Formula & Space group & Method & vib. entropy (50 K) [J/(mol K)] & vib. entropy (100 K) [J/(mol K)] & vib. entropy (200 K) [J/(mol K)] & vib. entropy (298 K) [J/(mol K)] & vib. entropy (600 K) [J/(mol K)] & vib. entropy (1000 K) [J/(mol K)] & measured \\
\hline
ScGa7N8 & Cm & r2SCAN & 10 & 54 & 162 & 261 & 491 & 682 & - \\
MgSb4Te7 & P-3m1 & r²SCAN+rVV10 & 106 & 253 & 442 & 557 & 764 & 917 & - \\
CrTi2S6 & C2/m & r²SCAN+rVV10 & 13.5 & 55.8 & 152.1 & 226.8 & 374.4 & 486.9 & - \\
HgO2 & C2/m & r²SCAN+rVV10 & 16.2 & 37.5 & 69.0 & 91.5 & 137.4 & 174.0 & - \\
SbO(AsO4) & C2/c & r2SCAN & 7.7 & 29.4 & 79.8 & 123.9 & 222.6 & 305.9 & - \\
Ba2Y2CuPtO8 & Pnma & r2SCAN & 25 & 91 & 224 & 332 & 552 & 724 & - \\
Cu4TiS4 & I-42m & r2SCAN & 27.9 & 89.1 & 195.3 & 272.7 & 421.2 & 533.7 & - \\
ordered Cr2Se1.5S1.5 & R3 & r2SCAN & 8.5 & 36.0 & 93.5 & 136.0 & 218.5 & 281.5 & - \\
CoVO4 & Cmcm & r²SCAN+U & 2.4 & 13.8 & 49.8 & 85.2 & 168.6 & 240.0 & - \\
SrMgGe & Pnma & r2SCAN & 11.4 & 38.4 & 80.4 & 108.3 & 159.3 & 197.1 & - \\
BaSrGe & Pnma & r2SCAN & 29.4 & 67.5 & 115.2 & 144.3 & 196.2 & 234.3 & - \\
CsAlSiO4 & Pna21 & r2SCAN & 22.4 & 53.2 & 106.4 & 149.8 & 245.7 & 327.6 & - \\
InAlSe3 & Cmc21 & r²SCAN+rVV10 & 26.5 & 69.0 & 135.0 & 180.0 & 264.0 & 327.0 & - \\
ordered CuIn0.5Ga0.5Se2 & I-42m & r2SCAN & 22.0 & 58.4 & 114.4 & 151.6 & 219.6 & 270.0 & - \\
dwornikite (NiSO4·H2O) & - & r²SCAN+U & 7.2 & 28.8 & 78.3 & 122.4 & 226.8 & 321.3 & - \\
I-Cu2WS4 & I-42m & r²SCAN+rVV10 & 26.6 & 71.4 & 150.5 & 209.3 & 323.4 & 410.9 & - \\
YAu2 & I4/mmm & r2SCAN & 27.0 & 63.6 & 110.4 & 139.2 & 190.8 & 228.9 & - \\
NaTa3O8 & Ibam & r2SCAN & 16 & 60 & 154 & 235 & 412 & 556 & - \\
CuCrTeO6 & P42nm & r2SCAN & 5.4 & 27.9 & 90.9 & 149.4 & 281.7 & 390.6 & - \\
Sr2Cu2CoO2Se2 & I4/mmm & r2SCAN & 42.3 & 117.9 & 235.8 & 315.9 & 465.3 & 578.7 & - \\
BaNiSn3 & I4mm & r2SCAN & 32.0 & 88.0 & 164.0 & 212.0 & 298.0 & 361.0 & - \\
TeSe2 & C2 & r²SCAN+rVV10 & 24.6 & 57.6 & 102.9 & 131.4 & 182.7 & 220.8 & - \\
BaNdInO4 & P21/c & r2SCAN & 18.9 & 58.8 & 131.6 & 186.9 & 298.9 & 385.7 & - \\
WO2 & P42/mnm & r²SCAN+U & 2.7 & 12.0 & 34.2 & 54.0 & 98.7 & 135.0 & WO2 (P21/c): standard entropy 50.5 J/(mol K) (298 K) \\